{"compound": "C12H12F4O8Zn", "space_group": "P-1", "method": "r2SCAN+rVV10", "volume of the conventional unit cell [Å³]": 352.6, "number of atoms in the cell": 37, "volume per atom [Å³]": 9.530}
{"compound": "AgSnF7", "space_group": "Cm, no. 8", "method": "r2SCAN", "volume of the conventional unit cell [Å³]": 281.2, "number of formula units Z": 2}
{"compound": "GaTiTaO6", "space_group": "P4_2nm, no. 102", "method": "r2SCAN", "volume of the conventional unit cell [Å³]": 192.2, "number of atoms in the cell": 18, "volume per atom [Å³]": 10.68}
{"compound": "In2AsN", "space_group": "P-4m2, no. 115", "method": "r2SCAN+rVV10", "volume of the conventional unit cell [Å³]": 84.61, "number of atoms in the cell": 4}
{"compound": "CaAu8", "space_group": "P-31m", "method": "r2SCAN", "volume of the conventional unit cell (Z = 1) [Å³]": 165.0, "volume per atom [Å³]": 18.33}
{"compound": "C13H21BrMgO", "space_group": "P-1, no. 2", "method": "r2SCAN+rVV10", "volume of the conventional unit cell (74 atoms) [Å³]": 686.7}
{"compound": "CoPd3Ni2Si3", "space_group": "I-4m2, no. 119", "method": "PET-OMat-S (machine-learned potential)", "volume of the conventional unit cell [Å³]": 261.7, "number of formula units Z": 2}
{"compound": "ZnHg4SSeTe3", "space_group": "Cm, no. 8", "method": "PET-MAD-S 1.6+D3(BJ) (machine-learned potential)", "volume of the conventional unit cell [Å³]": 600.5, "number of formula units Z": 2, "volume per atom [Å³]": 30.02}
{"compound": "CaBe(PO4)(OH)", "space_group": "P21/c", "method": "r2SCAN", "volume of the conventional unit cell (Z = 4) [Å³]": 360.4}
{"compound": "Dy2GeI2", "space_group": "R-3m, no. 166", "method": "optB86b-vdW", "volume of the conventional unit cell (hexagonal axes) [Å³]": 477.8, "number of atoms in the cell": 15}
{"compound": "OsAl12", "space_group": "Im-3", "method": "r2SCAN", "volume of the conventional unit cell (26 atoms) [Å³]": 416.0, "volume per atom [Å³]": 16.00}
{"compound": "MgAl2SnN4", "space_group": "P-42_1c, no. 114", "method": "r2SCAN", "volume of the conventional unit cell (Z = 8) [Å³]": 771.8}